Calculated properties

Within DFT (PBE), B1 PbSe is found to have a shear modulus (VRH average) of 27.46 GPa, a Hill-averaged Young's modulus of 68.95 GPa, an elastic stiffness c11 of 116.4 GPa, an elastic stiffness c12 of 12.29 GPa, an elastic stiffness c44 of 17.37 GPa and a Poisson's ratio (Voigt–Reuss–Hill average) of 0.256. In the lab, it shows a shear modulus of 25.3 GPa (300 K, ultrasonic pulse-echo), a Young's modulus of 64.3 GPa (polycrystal, resonant ultrasound spectroscopy), a C11 of 123.7 GPa (rock salt, 298 K), a C12 of 19 GPa (cubic), a C44 of 15.91 GPa (298 K) and a Poisson's ratio of 0.29 (300 K, from measured sound speeds, ultrasonic pulse-echo).
PbGe3 in P63mc was studied in PET-OMat-S (machine-learned potential), where its shear modulus (VRH average) equals 23.59 GPa, its Hill-averaged Young's modulus equals 60.01 GPa, its elastic stiffness c11 equals 75.03 GPa, its elastic stiffness c12 equals 31.48 GPa, its elastic stiffness c13 equals 23.63 GPa and its elastic stiffness c33 equals 86.79 GPa.
orthorhombic Ca$_2$Pd$_2$Cd in Immm, No. 71 was studied in PET-OMAD-S (machine-learned potential), where its shear modulus (VRH average) equals 25.39 GPa, its Hill-averaged Young's modulus equals 67.36 GPa, its Poisson's ratio (Voigt–Reuss–Hill average) equals 0.326, its aggregate compressional wave velocity V$_P$ equals 4.012 km s⁻¹, its transverse acoustic velocity v$_T$ in polycrystalline form equals 2.037 km s⁻¹ and its Debye temperature from elastic wave velocities equals 242.6 K.
Within DFT (PBE), orthorhombic La$_4$Sb$_2$F$_4$BrCl in Pmm2, No. 25 (1/1 superlattice) is found to have a shear modulus (VRH average) of 12.26 GPa and a Hill-averaged Young's modulus of 34.30 GPa.